Simulation summary

We ran rigid-ion Morse (force field) on GeTi3O8 (R3m) and found that its cell volume (hexagonal axes) is 814.8 Å³, its number of atoms in the cell is 36 and its volume per atom is 22.63 Å³. We ran r2SCAN+rVV10 on Ti2CCl2 (R-3m) and found that its cell volume (hexagonal axes, Z = 3) is 231.8 Å³ and its volume per atom is 15.45 Å³. We ran r2SCAN meta-GGA on Gd2HfS5 (Pnma) and found that its cell volume (32 atoms) is 658.2 Å³. When Ag7Te5 (C2/m) is calculated with r2SCAN+rVV10, the cell volume (24 atoms) is 592.6 Å³. We ran r2SCAN meta-GGA on PdNi6Au3Sn2 (P-3m1) and found that its cell volume (12 atoms) is 168.8 Å³. When VHfZrNbO8 (I-4) is calculated with DFT (PBEsol), the cell volume is 255.4 Å³, the number of formula units Z is 2 and the volume per atom is 10.64 Å³. When grattarolaite (Fe3O3(PO4)) (R3m) is calculated with r2SCAN+U, the cell volume (hexagonal axes, Z = 3) is 383.8 Å³. When NbCu (P4/nmm) is calculated with r2SCAN meta-GGA, the cell volume (Z = 2) is 60.72 Å³. We ran HSE06 hybrid DFT on BaSr4La (Amm2) and found that its cell volume is 649.6 Å³ and its number of atoms in the cell is 12. When MnFe3Co4 (Im-3m) is calculated with DFT (PBE), the cell volume (16 atoms) is 185.6 Å³. We ran DFT (PBEsol) on TaGeC2 (P63mc) and found that its cell volume (Z = 2) is 106.0 Å³. When alpha-VIr (Cmmm) is calculated with DFT-LDA, the cell volume (8 atoms) is 105.0 Å³ and the volume per atom is 13.13 Å³. When Cs2YReN4 (Pmn21) is calculated with r2SCAN meta-GGA, the cell volume (16 atoms) is 364.2 Å³. When ordered NbRh2Zn0.5Hg0.5 (Cmmm) is calculated with MS1, the cell volume (16 atoms) is 242.5 Å³. We ran r2SCAN+rVV10 on LiInGe2O6 (R3) and found that its cell volume (hexagonal axes, 30 atoms) is 290.4 Å³ and its volume per atom is 9.679 Å³. We ran MACE-MPA-0 (machine-learned potential) on Pt4ZnGa3Ge4 (P-43m) and found that its cell volume is 216.3 Å³ and its number of atoms in the cell is 12.